Simulation summary

Task: estimate the r2SCAN+U+rVV10 result for K2HgMnCl6 (P-1, no. 2).
Answer: cell volume V 258.4 Å³, number of atoms in the cell 10 and volume per atom 25.84 Å³

Task: estimate the r2SCAN meta-GGA result for Ca2Pd2Pt2P3 (I-4m2, no. 119).
Answer: cell volume V (Z = 2) 321.3 Å³

Q: What does GGA-PBE give for RuIr (R-3m, no. 166)?
A: The cell volume V (hexagonal axes, 6 atoms) is 84.61 Å³.

Q: What does HSE06 hybrid DFT give for GaAl5PAs5 (P3m1)?
A: The cell volume V is 270.2 Å³ and the number of formula units Z is 1.

Q: What does r2SCAN-L give for KBrF2 (R-3m, no. 166)?
A: The cell volume V (hexagonal axes, Z = 3) is 284.8 Å³.

Q: What does DFT-LDA give for Ba2IrO4 (I4/mmm)?
A: The cell volume V (Z = 2) is 203.4 Å³.

Task: estimate the revTPSS result for zinc-blende GaSb (F-43m).
Answer: cell volume V 229.7 Å³ and number of atoms in the cell 8

Task: estimate the r2SCAN meta-GGA result for Ca4Ni3Ga (Pmm2, no. 25).
Answer: cell volume V (Z = 1) 184.2 Å³

Q: What does PET-OMAD-S (machine-learned potential) give for Ge3Hf3N8 (R3, no. 146)?
A: The cell volume V (hexagonal axes) is 554.6 Å³, the number of formula units Z is 3 and the volume per atom is 13.21 Å³.

Q: What does r2SCAN meta-GGA give for Pb3SnSe2Te2 (R3m, no. 160)?
A: The cell volume V (hexagonal axes) is 757.8 Å³ and the number of formula units Z is 3.

Q: What does r2SCAN meta-GGA give for Y2In3Ga3N8 (P3m1, no. 156)?
A: The cell volume V is 234.0 Å³, the number of atoms in the cell is 16 and the volume per atom is 14.62 Å³.

Q: What does GGA-PBEsol give for La2MnIr4As3 (P-4m2, no. 115) (remark: not the ground state)?
A: The cell volume V is 179.0 Å³, the number of atoms in the cell is 10 and the volume per atom is 17.90 Å³.

Task: estimate the HSE06 hybrid DFT result for Ti8Co3Ni (C2/m, no. 12) (remark: doubtful).
Answer: cell volume V (24 atoms) 354.0 Å³ and volume per atom 14.75 Å³

Q: What does GGA-PBEsol give for Hf3SnO8 (Immm, no. 71)?
A: The cell volume V (24 atoms) is 296.0 Å³.

Q: What does MACE-MPA-0 (machine-learned potential) give for titania (P63/mmc, no. 194)?
A: The cell volume V (Z = 4) is 298.7 Å³ and the volume per atom is 24.89 Å³.

Q: What does r2SCAN meta-GGA give for HfPtSi (F-43m, no. 216)?
A: The cell volume V is 222.8 Å³, the number of atoms in the cell is 12 and the volume per atom is 18.57 Å³.

Task: estimate the HSE12+SOC result for Zn2Y6Ga3Si (I4mm, no. 107).
Answer: cell volume V (Z = 2) 539.7 Å³

Task: estimate the PET-OMat-S (machine-learned potential) result for Ti3CoSi3Ge (Pm).
Answer: cell volume V (8 atoms) 116.0 Å³

Task: estimate the MACE-MPA-0 (machine-learned potential) result for Ir3GaGe2 (P6/mmm, no. 191).
Answer: cell volume V 102.7 Å³ and number of atoms in the cell 6

Task: estimate the GGA-PBE result for TaVO5 (Pmc21).
Answer: cell volume V (Z = 2) 224.6 Å³ and volume per atom 16.04 Å³

Task: estimate the MACE-MPA-0 (machine-learned potential) result for LiAlNb2O6 (Pmm2, no. 25).
Answer: cell volume V (10 atoms) 121.6 Å³

Task: estimate the GGA-PBEsol result for Ba4SrCa3Te8 (R-3m, no. 166).
Answer: cell volume V (hexagonal axes, 48 atoms) 1775 Å³

Q: What does PW91 give for InBP2 (R3m)?
A: The cell volume V (hexagonal axes, Z = 6) is 452.7 Å³.

Task: estimate the MACE-MPA-0 (machine-learned potential) result for Ni4In5Ga3 (P-43m).
Answer: cell volume V 223.6 Å³ and number of atoms in the cell 12

Task: estimate the r2SCAN+rVV10 result for Ba2PtCu (R3m, no. 160).
Answer: cell volume V (hexagonal axes) 430.8 Å³ and number of atoms in the cell 12

Task: estimate the GGA-PBEsol result for NiCu (P-6m2, no. 187).
Answer: cell volume V (Z = 1) 21.51 Å³

Task: estimate the GGA-PBE result for SrCaRu2O6 (I-42m, no. 121).
Answer: cell volume V 240.9 Å³ and number of atoms in the cell 20

Task: estimate the r2SCAN meta-GGA result for UWN2 (Pnma, no. 62).
Answer: cell volume V (Z = 4) 196.6 Å³

Q: What does r2SCAN meta-GGA give for Ti2Ni9Ga (P4/mmm, no. 123)?
A: The cell volume V is 135.1 Å³, the number of atoms in the cell is 12 and the volume per atom is 11.26 Å³.

Q: What does GGA-PBEsol give for RuTl3 (P42/mnm, no. 136)?
A: The cell volume V (Z = 4) is 376.7 Å³ and the volume per atom is 23.55 Å³.

Task: estimate the r2SCAN meta-GGA result for Na2ZnH4 (I-42d, no. 122).
Answer: cell volume V (28 atoms) 395.4 Å³

Q: What does r2SCAN+D3(BJ)-ATM give for disodium tellurate (I-42m, no. 121)?
A: The cell volume V is 258.6 Å³ and the number of formula units Z is 2.